Simulation summary

Formula; Space group; Method; Remark; Result
tetragonal Cs2RbRuF6; #87; DFT (PBEsol); another spin order may be lower; magnetic moment 1.0 μB per formula unit
tetragonal Mn2Ti3SnO12; #113; r2SCAN+U; the magnetic order is undecided; total magnetic moment 6.00 μB per formula unit
monoclinic Ba2LaYPd4; #13; DFT (r2SCAN); -; magnetic moment per formula unit 0.00 μB
orthorhombic Sc2AlSi; #38; DFT (r2SCAN); -; magnetic moment 0.00 μB per formula unit
Ag2PbS2; P-3m1; DFT (r2SCAN); -; magnetic moment 0.00 μB per formula unit
Li3CeSb2; P-3m1; r2SCAN+SOC; other calculations of this phase find no net moment; total magnetic moment 0.99 μB per formula unit
orthorhombic RuCoNi2Al4; #47; DFT (PBE); -; magnetic moment 0.18 μB per formula unit
B2 CoFe; Pm-3m; DFT (PBE); -; net moment 4.54 μB/formula unit
tetragonal UCuSb2; #129; DFT (r2SCAN); another spin order may be lower; net magnetic moment 2.59 μB per formula unit
cubic Co6InO8; #225; DFT-LDA; another spin order may be lower; total magnetic moment 7.00 μB per formula unit
Hg2Co2SF6; Fd-3m; r2SCAN+U; -; magnetic moment per formula unit 0.00 μB
orthorhombic TeO2 (tellurium dioxide); #28; r2SCAN+rVV10; -; magnetic moment 0.00 μB per formula unit
cubic Mg4Rh7As6; #229; DFT (PBE); -; magnetic moment 0.00 μB/formula unit
orthorhombic BaSrSb3; #52; r2SCAN+rVV10; -; total spin moment per formula unit 0.00 μB
Sr3Al2O6; I4/mmm; hybrid DFT (HSE06); -; net moment per formula unit 0.00 μB
hexagonal Co4RhNi; #187; vdW-DF; another spin order may be lower; net magnetic moment 7.77 μB/formula unit
hexagonal Ti2Fe2GaC3; #194; DFT (PBEsol); -; magnetic moment 0.00 μB/formula unit
full-Heusler Ni2MnSn; -; rVV10; -; magnetic moment per formula unit 4.0 μB
orthorhombic CrNbHfN3; #44; BEEF-vdW; another spin order may be lower; magnetic moment 2.17 μB/formula unit
LiHS; Ama2; r2SCAN+rVV10; -; magnetic moment 0.00 μB per formula unit
PtPdNi2; Pmmm; DFT (PBE); -; net moment per formula unit 2.15 μB
Ba3AcAs3; R3c; r2SCAN+rVV10; -; net magnetic moment per f.u. 0.00 Bohr magnetons
triclinic Fe3TaSe5; #2; r2SCAN+rVV10; -; net magnetic moment 0.2 μB/formula unit
Hf3Fe2Si3; Cmcm; DFT (PBE); -; magnetic moment per formula unit 0.00 μB
rock-salt zinc selenide; -; DFT (r2SCAN); -; net magnetic moment per f.u. 0.00 Bohr magnetons
copper molybdate-III; #2; PBEsol+SOC; not the ground state; magnetic moment 0.92 μB/formula unit
Ba3Ca2Ge3; I-42m; DFT (r2SCAN); -; net magnetic moment 0.00 μB/formula unit
orthorhombic RuNbO4; #65; SCAN; -; net moment per formula unit 1.05 μB
TlIn2Se4; Fd-3m; DFT (r2SCAN); -; net moment per formula unit 0.00 μB
hexagonal BaFeAlO4; #173; r2SCAN+U+rVV10; -; total spin moment 0.00 μB per formula unit
monoclinic NbMo2CrN4; #10; DFT (PBE); another spin order may be lower; magnetic moment 0.64 μB/formula unit
monoclinic Li2Mn2Hg13O3; #12; DFT (r2SCAN); -; net moment per formula unit 0.00 μB